Computed values

r2SCAN gives CdIn2SnO6 (space group R-3) a volume of the unit cell (hexagonal axes, Z = 3) of 404.3 Å³ and a volume per atom of 13.48 Å³. HSE06+D3 predicts that C2P4O4Se3 (space group C2/c) has a volume of the unit cell (52 atoms) of 1060 Å³. PBE predicts that AlBN2 (space group P3m1) has a volume of the unit cell (4 atoms) of 33.41 Å³. r²SCAN+U gives K6Ni5Mn6O23 (space group P1) a volume of the unit cell of 508.4 Å³ and a number of formula units Z of 1. r2SCAN predicts that Ca7AgAl17Se32 (space group P1) has a volume of the unit cell (57 atoms) of 1468 Å³ and a volume per atom of 25.76 Å³. PBEsol predicts that CoPt3Al2 (space group P4mm) has a volume of the unit cell of 81.35 Å³ and a number of formula units Z of 1. MACE-MPA-0+D3(BJ) (machine-learned potential) gives iridium triantimonide (space group Im-3) a volume of the unit cell of 802.2 Å³ and a number of formula units Z of 8. r²SCAN+U gives SnMn2CeO6 (space group R3) a volume of the unit cell (hexagonal axes, 30 atoms) of 384.9 Å³ and a volume per atom of 12.83 Å³. TM gives cubic Ti2MgO4 a volume of the unit cell (56 atoms) of 608.9 Å³. N12 gives Hg3Cd2Te5 (space group R3m) a volume of the unit cell (hexagonal axes) of 1053 Å³ and a number of formula units Z of 3. r2SCAN gives GeSi5N8 (space group R-3m) a volume of the unit cell (hexagonal axes, 42 atoms) of 358.2 Å³. PET-OMat-S (machine-learned potential) gives MgSnSSe (space group Pmm2) a volume of the unit cell (4 atoms) of 98.45 Å³ and a volume per atom of 24.61 Å³.